| Formula | Symmetry | Theory | Result |
|---|---|---|---|
| In5GaNP4As | R3 | DFT (PBEsol) | VRH shear modulus G 34.18 GPa; aggregate Young's modulus Y (VRH) 88.77 GPa; stiffness matrix element C11 124.4 GPa; stiffness matrix element C12 55.63 GPa; stiffness matrix element C13 40.38 GPa; stiffness matrix element C33 140.2 GPa |
| Pd5CuIn4 | P4/mmm | PET-MAD-S 1.6 (machine-learned potential) | VRH shear modulus G 26.77 GPa; aggregate Young's modulus Y (VRH) 74.78 GPa; stiffness matrix element C11 126.9 GPa; stiffness matrix element C12 117.2 GPa; stiffness matrix element C13 114.4 GPa; stiffness matrix element C33 139.8 GPa |
| Mg₇ZnGe₄ | P4̄3m, cubic | DFT (PBEsol) | VRH shear modulus G 38.30 GPa; aggregate Young's modulus Y (VRH) 92.90 GPa; maximum phonon frequency at Γ (simulation cell) 320.1 cm^-1; polycrystalline Poisson's ratio ν (Hill average) 0.213; polycrystalline longitudinal sound velocity 5.492 km/s; speed of sound (shear waves, polycrystal) 3.317 km/s |
| NbVRh₂Pt₂Zn₂ | C222, orthorhombic | SevenNet-0 (machine-learned potential) | VRH shear modulus G 34.12 GPa; aggregate Young's modulus Y (VRH) 96.34 GPa; maximum phonon frequency at Γ (simulation cell) 199.1 cm^-1; enthalpy of mixing ΔH_mix from the I4̄m2 end members NbRhPtZn and VRhPtZn -10.86 meV/atom; polycrystalline Poisson's ratio ν (Hill average) 0.412; polycrystalline longitudinal sound velocity 4.321 km/s |